Computed values

| Crystal | Space group | Functional | Result |
|---|---|---|---|
| TaVC2 | P-6 | PET-MAD-S 1.6 (machine-learned potential) | conventional cell volume 130.6 Å³; number of formula units Z 3; volume per atom 10.89 Å³ |
| Al2YbGeTe5 | R3m | r2SCAN+D4 | cell volume (hexagonal axes) 847.3 Å³; number of atoms in the cell 27 |
| NiAuCaP2 | I-4m2 | MACE-MPA-0 (machine-learned potential) | cell volume V 168.2 Å³; number of formula units Z 2 |
| CoLiSe2 | R-3m | DFT-PBEsol | unit-cell volume (hexagonal axes, 12 atoms) 196.5 Å³ |
| ScHF2 | P4/mmm | DFT (LDA) | volume of the unit cell (Z = 1) 60.68 Å³ |
| BaSr2Ti3O9 | P-3m1 | SevenNet-0 (machine-learned potential) | volume of the unit cell 188.4 Å³; number of atoms in the cell 15; volume per atom 12.56 Å³ |
| rhodium(III) phosphate | Imma | DFT-r2SCAN | volume of the unit cell 879.8 Å³; number of formula units Z 12 |
| C40 tantalum digermanide | - | PET-OMAD-S (machine-learned potential) | unit-cell volume 142.2 Å³; number of atoms in the cell 9 |
| β-molybdenum disilicide | - | DFT-PBEsol | unit cell volume (9 atoms) 119.4 Å³ |
| Ca3Sr3GeS8 | R-3m | DFT-r2SCAN | unit-cell volume (hexagonal axes, 45 atoms) 1166 Å³ |
| ErYAl2O6 | Pmc21 | DFT-r2SCAN | cell volume V 201.8 Å³; number of atoms in the cell 20 |
| Ni2CuSb | Fm-3m | DFT-r2SCAN | cell volume 207.9 Å³; number of atoms in the cell 16 |